Simulation summary

With r²SCAN, we obtain for Bi2MgO6 (P4_2/mnm) a mean coefficient of linear thermal expansion at 1000 K of 8.1 10⁻⁶/K and a mean coefficient of linear thermal expansion at 1300 K of 8.2 10⁻⁶/K.